Calculated properties

* Li2O (Fm-3m), holes: r2SCAN with spin–orbit coupling 900 K Seebeck coefficient when doped to 1e+18 carriers per cubic centimeter 882 μV/K, 900 K Seebeck coefficient when doped to 1e+19 carriers per cubic centimeter 684 μV/K, 900 K Seebeck coefficient when doped to 1e+20 carriers per cubic centimeter 485 μV/K, 900 K Seebeck coefficient when doped to 1e+21 carriers per cubic centimeter 290 μV/K
* Zr6O11 (Pmm2), electrons: r2SCAN with spin–orbit coupling (remark: The undoped crystal's own electrons and holes change the coefficient by 10 μV/K or more up to 10¹⁸ per cm³ at 600 K and up to 10¹⁹ at 900 K, and the second set's often at heavier doping and lower temperature too. Those values hang on the gap, and on giving electrons and holes the same relaxation time. r2SCAN usually makes a gap too narrow. HSE06 gives these bands a gap of 1.15 eV) 900 K Seebeck coefficient when doped to 1e+18 carriers per cubic centimeter -50 μV/K, 900 K Seebeck coefficient when doped to 1e+19 carriers per cubic centimeter -308 μV/K, 900 K Seebeck coefficient when doped to 1e+20 carriers per cubic centimeter -298 μV/K, 900 K Seebeck coefficient when doped to 1e+21 carriers per cubic centimeter -110 μV/K
* KAuTe (P6_3/mmc), electrons: r2SCAN with spin–orbit coupling (remark: The undoped crystal's own electrons and holes change the coefficient by 10 μV/K or more up to 10¹⁹ per cm³ at 300 K, up to 10¹⁹ at 600 K and up to 10²⁰ at 900 K, and the second set's often at heavier doping and lower temperature too. Those values hang on the overlap, and on giving electrons and holes the same relaxation time. r2SCAN can close a real gap) 900 K Seebeck coefficient when doped to 1e+18 carriers per cubic centimeter -61 μV/K, 900 K Seebeck coefficient when doped to 1e+19 carriers per cubic centimeter -66 μV/K, 900 K Seebeck coefficient when doped to 1e+20 carriers per cubic centimeter -72 μV/K
* Ca2Ga2SiO6(OH)2 (I-42m), holes: HSE06 with spin–orbit coupling (remark: The holes are so heavy that they may hop rather than move in bands, which the calculation assumes) 900 K Seebeck coefficient when doped to 1e+18 carriers per cubic centimeter 848 μV/K, 900 K Seebeck coefficient when doped to 1e+19 carriers per cubic centimeter 650 μV/K, 900 K Seebeck coefficient when doped to 1e+20 carriers per cubic centimeter 452 μV/K, 900 K Seebeck coefficient when doped to 1e+21 carriers per cubic centimeter 252 μV/K
* Ag2BeGeSe4 (I-4), electrons: r2SCAN with spin–orbit coupling 900 K Seebeck coefficient when doped to 1e+18 carriers per cubic centimeter -468 μV/K, 900 K Seebeck coefficient when doped to 1e+19 carriers per cubic centimeter -286 μV/K, 900 K Seebeck coefficient when doped to 1e+20 carriers per cubic centimeter -164 μV/K, 900 K Seebeck coefficient when doped to 1e+21 carriers per cubic centimeter -72 μV/K
* Dion–Jacobson RbCa2Ta3O10, electrons: HSE06 with spin–orbit coupling 900 K Seebeck coefficient when doped to 1e+18 carriers per cubic centimeter -532 μV/K, 900 K Seebeck coefficient when doped to 1e+19 carriers per cubic centimeter -334 μV/K, 900 K Seebeck coefficient when doped to 1e+20 carriers per cubic centimeter -144 μV/K
* Na2SiO3 (Cmc21), holes: HSE06 with spin–orbit coupling 900 K Seebeck coefficient when doped to 1e+18 carriers per cubic centimeter 859 μV/K, 900 K Seebeck coefficient when doped to 1e+19 carriers per cubic centimeter 660 μV/K, 900 K Seebeck coefficient when doped to 1e+20 carriers per cubic centimeter 462 μV/K, 900 K Seebeck coefficient when doped to 1e+21 carriers per cubic centimeter 262 μV/K
* β-ZnC2O4, holes: r2SCAN with spin–orbit coupling 900 K Seebeck coefficient when doped to 1e+18 carriers per cubic centimeter 804 μV/K, 900 K Seebeck coefficient when doped to 1e+19 carriers per cubic centimeter 605 μV/K, 900 K Seebeck coefficient when doped to 1e+20 carriers per cubic centimeter 407 μV/K, 900 K Seebeck coefficient when doped to 1e+21 carriers per cubic centimeter 209 μV/K
* BaNi2S4 (P21/m), holes: r2SCAN with spin–orbit coupling (remark: The undoped crystal's own electrons and holes change the coefficient by 10 μV/K or more up to 10¹⁸ per cm³ at 600 K and up to 10²⁰ at 900 K, and the second set's often at heavier doping and lower temperature too. Those values, of which some even have their sign reversed, hang on the gap, and on giving electrons and holes the same relaxation time. r2SCAN usually makes a gap too narrow. HSE06 gives these bands a gap of 1.95 eV) 900 K Seebeck coefficient when doped to 1e+18 carriers per cubic centimeter -291 μV/K, 900 K Seebeck coefficient when doped to 1e+19 carriers per cubic centimeter 36 μV/K, 900 K Seebeck coefficient when doped to 1e+20 carriers per cubic centimeter 376 μV/K, 900 K Seebeck coefficient when doped to 1e+21 carriers per cubic centimeter 197 μV/K
* pavonite (AgBi3S5), electrons: HSE06 with spin–orbit coupling 900 K Seebeck coefficient when doped to 1e+18 carriers per cubic centimeter -220 μV/K, 900 K Seebeck coefficient when doped to 1e+19 carriers per cubic centimeter -347 μV/K, 900 K Seebeck coefficient when doped to 1e+20 carriers per cubic centimeter -176 μV/K, 900 K Seebeck coefficient when doped to 1e+21 carriers per cubic centimeter -43 μV/K
* Cs3AuGe4 (Pmmn), holes: HSE06 with spin–orbit coupling 900 K Seebeck coefficient when doped to 1e+18 carriers per cubic centimeter 720 μV/K, 900 K Seebeck coefficient when doped to 1e+19 carriers per cubic centimeter 538 μV/K, 900 K Seebeck coefficient when doped to 1e+20 carriers per cubic centimeter 341 μV/K, 900 K Seebeck coefficient when doped to 1e+21 carriers per cubic centimeter 154 μV/K
* Cs2BeF4 (Pnma), electrons: HSE06 with spin–orbit coupling 900 K Seebeck coefficient when doped to 1e+18 carriers per cubic centimeter -536 μV/K, 900 K Seebeck coefficient when doped to 1e+19 carriers per cubic centimeter -339 μV/K, 900 K Seebeck coefficient when doped to 1e+20 carriers per cubic centimeter -158 μV/K